DFT results

r²SCAN run on ordered RuSi0.5Ge0.5 [Fm-3m] finished: volume of the unit cell (16 atoms) = 208.4 Å³
GGA-PBEsol run on Zr3Si3N8 [C2] finished: conventional cell volume (28 atoms) = 329.6 Å³
PET-OMat-S (machine-learned potential) run on Ga4PAs3 [P3m1] finished: volume of the conventional unit cell = 184.4 Å³, number of formula units Z = 1
r²SCAN+rVV10 run on Hg6Cd11SnSe6S12 [P1] finished: unit cell volume = 950.8 Å³, number of formula units Z = 1
r²SCAN run on Sc3Pt4Zn [P4/mmm] finished: cell volume = 134.2 Å³, number of formula units Z = 1
GGA-PBEsol run on IrNi3Ge2 [P3m1] finished: volume of the conventional unit cell = 147.9 Å³, number of formula units Z = 2, volume per atom = 12.33 Å³
MACE-MPA-0 (machine-learned potential) run on RbK2Ag3C6 [C2/m] finished: unit cell volume = 616.4 Å³, number of formula units Z = 2, volume per atom = 25.68 Å³
r²SCAN run on Li5Fe3O8 [P2/m] finished: volume of the unit cell = 136.8 Å³, number of atoms in the cell = 16